Calculated properties

Task: estimate the r²SCAN+U result for monoclinic TiRuO<sub>4</sub> [P2<sub>1</sub>/c].
Answer: E(lowest non-altermagnetic order) − E(lowest altermagnetic order) -9.6 meV per magnetic atom